Simulation summary

Within r²SCAN, hexagonal Au2Bi3Pd (P6322, hexagonal) is found to have a shear modulus of 19 GPa and an elastic modulus (E) of 53 GPa.
orthorhombic Fe2GdO6Y (Pmc21, orthorhombic) was studied in r2SCAN+U, where its ρ equals 6.54 g/cm³.
Within r²SCAN, cubic CaO4Y2 (Fd-3m, cubic) is found to have a net spin moment of 0.0 μB per atom.
trigonal Ge4KY (P-3m1, trigonal) was studied in r²SCAN, where its theoretical energy gap equals 0.0 eV.